Crystal, Space group, Theory, Bulk modulus [GPa]
Pd6AlSn, "P4/mmm, No. 123", r2SCAN, 173
Sn5Te7, C2/m, r2SCAN+rVV10, 31
Zr5S8, "R-3m, No. 166", r2SCAN, 76
Ta5WCr4, "P4/mmm, No. 123", MACE-MPA-0 (machine-learned potential), 256
K3MgHf2Ti2Te10, "P-1, No. 2", r2SCAN, 25
Li2BaSnS4, I-42m, r2SCAN+rVV10, 42
CaFeNiSi2, C2, SevenNet-0 (machine-learned potential), 104
Rb3KBi4O12, P4/mmm, r2SCAN, 105
CuSn2S4, "Fd-3m, No. 227", r2SCAN, 74
MnIrPd6, "Fm-3m, No. 225", r2SCAN, 196
LaAu2GaAl, "I-4m2, No. 119", r2SCAN, 101
Mo2Rh3Zn, "P4/mmm, No. 123", r2SCAN, 250